Computed values

Calculations on Al₃In₂P₅ (#166) with MACE-MPA-0 (machine-learned potential) (remark: without LO-TO splitting) yield a highest optical phonon frequency at Γ of 269 1/cm.
With r2SCAN+rVV10, we obtain for WC(101̄1) [P6̄m2] covered by Sc₅Si₃(101̄0) [P6₃/mcm] a separation work of 3.89 J/m^2, a shortest interatomic distance across the interface of 2.39 angstrom and a work function of the film minus that of the substrate of -1.18 eV.
With DFT-r2SCAN, we obtain for Na3LiNiRuO6 (C2) an AFM ordering temperature (T_N) of 101 K, a mean-field transition temperature T_MF of 200 K, a bandwidth of spin-wave excitations of 98 meV, a maximum magnon velocity of 13 km/s and a lowest spin-wave speed c_min of 4.6 km/s.
Calculations on CuNd₃S₇Sn(112̄0) surface (#173) (Nd-terminated, with half a layer of Nd and 2 S beneath) with DFT-r2SCAN yield a Δz of surface Nd (positive away from the slab center) of -0.53 angstrom.
With DFT-r2SCAN, we obtain for Si₃Ti₂ (#69) a theoretical bandgap energy of 0.00 eV.
With vdW-DF-cx, we obtain for TiTa2C2 (Immm) a volume of 12.6 Å³ per atom.
Calculations on Ge₂Pt₃(100) surface (#63) (Ge2Pt3-terminated, with Ge2Pt3 beneath) with DFT-r2SCAN yield a half the trace of the surface stress tensor (tensile positive) of 0.6 N/m.
Calculations on AgGa₅Rh₆ (#65) with DFT-r2SCAN yield a shear modulus of 78 GPa and a modulus of elasticity of 207 GPa.
Calculations on Al₂As₃Ga₂Sb (#35) with DFT (LDA) yield a longitudinal sound velocity v_l (polycrystalline) of 5.083 km/s, a v_t (polycrystal) of 2.875 km/s and a Θ_D (elastic) of 331.4 K.
Calculations on CoGeNO (#123) with DFT-r2SCAN yield an absolute value of the nuclear quadrupole coupling constant of germanium of 45.6 MHz, a highest-frequency Ge NQR line of 7.59 MHz, an electric field gradient V_zz at O of 3.81 ×10²¹ V/m², an EFG asymmetry (O) of 0.24, an absolute value of the nuclear quadrupole coupling constant of oxygen of 2.36 MHz and a highest-frequency O NQR line of 0.699 MHz.
Calculations on CoS₄Zr₂(010) surface (#8) (5.4 Å slab) with DFT-HSE06 (remark: doubtful) yield a vacuum work function of 4.17 eV.
Calculations on holes in HgCdSeS (R3m) with r2SCAN+SOC (remark: The undoped crystal's own electrons and holes change the coefficient by 10 μV/K or more up to 10¹⁸ per cm³ at 300 K, up to 10¹⁹ at 600 K and up to 10²⁰ at 900 K, and the second set's often at heavier doping and lower temperature too. Those values, of which some even have their sign reversed, hang on the gap, and on giving electrons and holes the same relaxation time. r2SCAN usually makes a gap too narrow. HSE06 gives these bands a gap of 0.58 eV) yield a Seebeck coefficient at room temperature and a carrier concentration of 1e+18 cm⁻³ of 327 μV/K, a Seebeck coefficient at room temperature and a carrier concentration of 1e+19 cm⁻³ of 245 μV/K, a Seebeck coefficient at room temperature and a carrier concentration of 1e+20 cm⁻³ of 127 μV/K and a Seebeck coefficient at room temperature and a carrier concentration of 1e+21 cm⁻³ of 44 μV/K.
With DFT-r2SCAN, we obtain for LaRh₂Si₂ (#139) a logarithmic average phonon frequency ω_log in r2SCAN of 20.0 meV, a London magnetic penetration depth of the defect-free crystal from r2SCAN of 57 nm, a r2SCAN superconducting coherence length in the clean limit of 806 nm, a relative spread of the superconducting gap Δ_k across the Fermi surface in r2SCAN of 117 % and a r2SCAN product λ⟨ω²⟩ of EPC constant and mean square phonon frequency of 278 meV².
With r2SCAN+rVV10, we obtain for Cl₆RbScZn (#163) an occupation n_4p per Rb atom of 6.0, an occupied Rb 4p band center relative to the valence band maximum of -8.29 eV, an occupation n_3d per Zn atom of 10, an occupied Zn 3d band center relative to the valence band maximum of -4.63 eV, an occupation n_3d per Sc atom of 1.5 and an occupation n_3p per Cl atom of 5.6.
With BLYP, we obtain for BiLaNi(110) surface (#216) (9.4 Å slab) a surface electron affinity of 2.80 eV.
With rVV10, we obtain for a free-standing 2D crystal of INU (#129) (2-layer) a net spin moment of 0.67 μB/atom.
Calculations on Al₂As₂O₇Sr (#155) with DFT-r2SCAN yield a C11 of 143 GPa, a C12 of 67.8 GPa, a C13 of 34.9 GPa, a C33 of 106 GPa, a C44 of 16.0 GPa and a C14 of 4.7 GPa.
Calculations on Ba₃Si₅ (#63) with DFT-r2SCAN (remark: metallic, and in good metals electrons carry most of the heat) yield a K/μ of 1.55, a longitudinal wave velocity of 4.33 km/s, a shear-wave speed c_s of 2.55 km/s, a Debye velocity of 2.83 km/s, a θ_Debye of 277 K and an amorphous limit of the lattice thermal conductivity of 0.57 W/m·K.
Calculations on Ca2ZnO3 (Cmc21) (at 300 K) with DFT-r2SCAN yield a median phonon group velocity (heat-carrying modes, minimum-κ direction) of 2.3 km/s and a median relaxation time of heat-carrying phonons along the lowest-κ direction of 8.9 ps.
With DFT-r2SCAN, we obtain for La2CuZnO6 (R-3) a net magnetization of 0.099 T and a spin polarization at E_F of 96 %.
Calculations on N₂Zr₃(112̄0) surface (#160) (4.8 Å slab) with DFT-PBEsol yield a γ_surf of 2.32 J/m^2.
With DFT-r2SCAN, we obtain for the neutral Si vacancy (V_Si) in GeSiTi (#15) (Si-rich) (remark: ends as Ge on Si's site beside a vacancy of Ge) an unrelaxed formation energy E_f of 2.26 eV and a total moment difference (final − initial) of 0.0 μB.
Calculations on MoSeTe (#164) with r2SCAN+rVV10 yield a B_0 of 44 GPa.
With SCAN, we obtain for Pb₃SeSi (#74) (remark: doubtful: it includes the strain energy of another functional's geometry) a formation energy from the elements of 0.15 eV/atom.